At the r2SCAN level, Sr6YRh(BO3)6 in R-3 (at 300 K) shows a frequency ω at which the normalized cumulative κL reaches 50% of 53 cm⁻¹ and a frequency ω at which the normalized cumulative κL reaches 90% of 140 cm⁻¹.
At the r2SCAN+U level, MnPO4 in C2/c (at 300 K) shows a frequency ω at which the normalized cumulative κL reaches 50% of 84 cm⁻¹ and a frequency ω at which the normalized cumulative κL reaches 90% of 255 cm⁻¹.
At the r2SCAN level, RbZnBe3F9 in P-6c2 (at 300 K) shows a frequency ω at which the normalized cumulative κL reaches 90% of 369 cm⁻¹.
According to r2SCAN, SrB2C2 in I4/mcm (at 600 K) has a frequency ω at which the normalized cumulative κL reaches 50% of 316 cm⁻¹ and a frequency ω at which the normalized cumulative κL reaches 90% of 707 cm⁻¹.